Calculated properties

When a vacant O site complexed with a vacant Ga site in beta-Ga2O3 is calculated with DFT (r2SCAN) (remark: v_Ga–v_O can rearrange into a lower defect; v_Ga can rearrange into a lower defect), the pair binding energy for (Va_Ga–Va_O)⁻ from Va_Ga³⁻ + Va_O²⁺ (> 0 is attractive) is 3.56 eV.
We ran hybrid DFT (HSE06) on the H interstitial complexed with a Sc-on-Al substitution in AlN and found that its pair binding energy for EF at the VBM (> 0 is attractive) is 0.47 eV, its pair binding energy for EF at midgap (> 0 is attractive) is 0.47 eV, its pair binding energy for EF at the CBM (> 0 is attractive) is 0.52 eV and its pair binding energy for neutral defects (> 0 is attractive) is 0.20 eV.